Calculated properties

Calculations on n-type carriers in inverse spinel magnesium gallate (space group Imma) with HSE06 + SOC yield a Seebeck coefficient α for a doping density of 1e+18/cm³ at 600 K of -425 μV K⁻¹, a Seebeck coefficient α for a doping density of 1e+19/cm³ at 600 K of -233 μV K⁻¹ and a Seebeck coefficient α for a doping density of 1e+20/cm³ at 600 K of -81 μV K⁻¹.